First-principles data

Q: What does r²SCAN give for Sc3Ni2Ge4 [C2/m]?
A: The E above hull is 0.0 meV/atom, the crystal binding energy relative to isolated atoms is 4.87 eV per atom, the electronic density of states at the Fermi level N(E_F) is 0.37 per eV per atom, the Sommerfeld parameter γ from the bare DOS at E_F is 7.92 mJ/(mol K²) and the crystallographic density D_x is 6.07 g/cc.

Task: estimate the r²SCAN result for Ta2Ir2GaSb [I-42d, #122].
Answer: C_V,m at 50 K 40.2 J/(mol K), C_V,m at 100 K 98.4 J/(mol K), C_V,m at 200 K 133.8 J/(mol K), C_V,m at 298 K 142.2 J/(mol K), C_V,m at 600 K 147.6 J/(mol K) and C_V,m at 1000 K 148.8 J/(mol K)